Simulation summary

According to r2SCAN+U, Li4Cr3Ti3Sn2O16 (space group Cm) has a net moment of 2.00 μB/formula unit.

According to WC, FeCoNiPt (space group Pmmm, orthorhombic) has a net moment of 5.50 μB/formula unit.

According to r2SCAN meta-GGA, CoAlO3 (space group P21/c, monoclinic) has a net moment of 0.00 μB/formula unit.

At the WC level, Co5Ni3 (space group Cmmm, orthorhombic) shows a net moment of 10.20 μB/formula unit.

According to r2SCAN meta-GGA, CsZrNi2P2 (space group P-3m1) has a net moment of 0.00 μB/formula unit.

According to r2SCAN+U, Y2FeSbO7 (space group Imma) has a net moment of 0.00 μB/formula unit.

At the r2SCAN+rVV10 level, Rb4Th2(P2Se6)3 (space group P-1, triclinic) shows a net moment of 0.00 μB/formula unit.

According to r2SCAN meta-GGA, MgPt2Si (space group P63/mmc, hexagonal) has a net moment of 0.00 μB/formula unit.

According to r2SCAN meta-GGA, Tm8Ru3Pt21 (space group Fm-3m, cubic) (remark: 4f moments left out; the magnetic order is undecided) has a net moment of 1.3 μB/formula unit.

According to r2SCAN+rVV10, Sr3Cu2O4I2 (space group I4/mmm, tetragonal) has a net moment of 0.00 μB/formula unit.

At the r2SCAN meta-GGA level, VWCr2 (space group F-43m, cubic) shows a net moment of 0.00 μB/formula unit.

At the PBE+U level, RbMnPbF7 (space group Cmcm, orthorhombic) shows a net moment of 0.00 μB/formula unit.

At the GGA-PBEsol level, MnTe (manganese(II) telluride) (space group P63/mmc, hexagonal) (remark: not the ground state; doubtful) shows a net moment of 3.70 μB/formula unit.

According to r2SCAN meta-GGA, Pb3Ti4F18 (space group R-3, rhombohedral) (remark: the magnetic order is undecided) has a net moment of 4.0 μB/formula unit.

At the r2SCAN+rVV10 level, antiperovskite Sr3SbN (space group Pm-3m) shows a net moment of 0.00 μB/formula unit.

According to GGA-PBEsol, YMnTiSn2 (space group I-4m2, tetragonal) (remark: doubtful; another spin order may be lower) has a net moment of 1.44 μB/formula unit.